DFT results

Ba$_5$Eu$_8$Zn$_4$O$_{21}$ (#87), 151Eu Mössbauer spectroscopy / r2SCAN / site-averaged isomer shift δ$_{IS}$ (rel. to EuF$_3$): 1.6 mm/s
KEu$_2$Si$_4$O$_{10}$F (#14), 151Eu Mössbauer spectroscopy / r2SCAN / site-averaged isomer shift δ$_{IS}$ (rel. to EuF$_3$): -13.7 mm/s
NaEu$_3$Ti$_4$O$_{12}$ (#6), 151Eu Mössbauer spectroscopy / r2SCAN / site-averaged isomer shift δ$_{IS}$ (rel. to EuF$_3$): -8.0 mm/s